DFT (LDA) predicts that PdSe₃Te₂ (space group #6) (remark: doubtful: the cell and its end members may not have kept one structure) has an energy of mixing from PdTe5 and PdSe5 in the P2/m structure of -24.33 meV/atom.